First-principles data

AlB₂N₂As [No. 156] by r²SCAN -> ΔHf -0.48 eV per atom
FeNi3Ge3As [Pm] by r²SCAN -> ΔHf -0.19 eV per atom
Fe₃ZnB₂ [No. 12] by r²SCAN -> ΔHf -0.17 eV per atom
ZrIr₂Ga [No. 139] by r2SCAN+SOC -> ΔHf -0.81 eV per atom